Simulation summary

| Crystal | Space group | Method | Result |
|---|---|---|---|
| Ti₆Ir₇Al₁₆ | Fm3̄m | r²SCAN | ΔE_hull 33 meV atom⁻¹; atomisation energy per atom 5.51 eV/atom; N(EF) 0.57 per eV per atom; γ_band 39.2 mJ/(mol K²); density ρ 7.78 g/cm3; ΔEf with SOC -0.832 eV/atom |
| C12H14N4S2 | P-1 | r2SCAN+rVV10 | heat capacity Cv at 50 K 70 J/(mol K); heat capacity Cv at 100 K 128 J/(mol K); heat capacity Cv at 200 K 208 J/(mol K); heat capacity Cv at 298 K 285 J/(mol K); heat capacity Cv at 600 K 483 J/(mol K); heat capacity Cv at 1000 K 618 J/(mol K) |